Computed values

Task: estimate the r²SCAN+rVV10 result for MnBi4S7 (C2/m, monoclinic).
Answer: electron DOS mass m_de 0.33 m0, effective density of states for electrons at T = 300 K 4.8e+18 cm⁻³, gap to the next-higher conduction band in the same spin channel 0.42 eV, m_h* 0.89 m0, valence band DOS mass 0.86 m0 and N_V (300 K) 2e+19 cm⁻³

Q: What does r²SCAN give for BeZnSi2N4 (I-4, tetragonal)?
A: The elastic stiffness constant C16 is -1.2 GPa.